{"formula": "CaPdBN", "sg": "P4/nmm", "xc": "r²SCAN", "unit-cell volume [Å³]": 108.1, "number of formula units Z": 2, "volume per atom [Å³]": 13.52}
{"formula": "fcc Tc", "xc": "PET-OMAD-S (machine-learned potential)", "cell volume [Å³]": 56.32, "number of atoms in the cell": 4}
{"formula": "PdIn", "sg": "P213", "xc": "vdW-DF3-opt2", "volume of the unit cell (8 atoms) [Å³]": 143.3}
{"formula": "ScInN2", "sg": "C2/m, no. 12", "xc": "GGA-PBE", "cell volume V [Å³]": 197.0, "number of formula units Z": 4}